{"formula": "Pd2Te", "sg": "P63/mmc", "xc": "DFT (r2SCAN)", "density [g/cm³]": 9.651, "mean distance to the nearest neighbour [Å]": 2.696, "lattice constant a [Å]": 3.954, "lattice constant c [Å]": 8.654, "mean distance from the Pd site to its 7 nearest neighbours [Å]": 2.726}
{"formula": "CuPt2S4", "sg": "P2/m", "xc": "DFT (r2SCAN)", "gap slope with pressure [meV/GPa]": 11.5, "computed gap slope with log volume [eV]": -1.15, "computed least direct gap slope with log volume [eV]": 0.26, "hydrostatic bulk modulus [GPa]": 100}